CsTlSiSe₃ [P-1, triclinic] by r²SCAN+rVV10 → m_e* 1.00 m_0
LiEuAs2O7 [P1] by r2SCAN → m_e* 14.00 m_0
C₁₄H₁₂N₂O₄ [P-1, triclinic] by rVV10 (remark: doubtful) → m_e* 3.39 m_0
NiSe₃O₉ [Cc, monoclinic] by r²SCAN+U → m_e* 4.60 m_0
Al₅B₂P₅As₂ [Imm2, orthorhombic] by BLYP → m_e* 0.43 m_0
SrCdBiF [P4/nmm, tetragonal] by r²SCAN+rVV10 → m_e* 0.15 m_0
Sr₁₁Cd₆Sb₁₂ [C2/m, monoclinic] by r²SCAN+rVV10 → m_e* 0.50 m_0
tetragonal YOF [P4/nmm] by r2SCAN → m_e* 0.57 m_0
C₂H₆Hg₂O₆S₂ [C2/c, monoclinic], pressure: 3 GPa by r²SCAN+D3(BJ) → m_e* 0.66 m_0
MgV2O4 [I41/a] by r²SCAN+U → m_e* 12.00 m_0
C₁₀H₁₁N₃O₂ [P-1, triclinic] by r²SCAN+rVV10 → m_e* 12.00 m_0
InGaSSe [Pmn2₁, orthorhombic], (001) biaxial strain, ε = -2% by r2SCAN → m_e* 0.33 m_0
Cu₄TaNb₃O₁₂ [C2, monoclinic] by r²SCAN+D3(BJ) (remark: doubtful) → m_e* 2.72 m_0
CsKMoO₄ [P2₁/m, monoclinic] by r2SCAN → m_e* 3.90 m_0
LiFeGaF₆ [P4₂nm, tetragonal] by r²SCAN+U → m_e* 0.59 m_0
BaW₂TeO₉ [P2₁, monoclinic] by r2SCAN → m_e* 3.40 m_0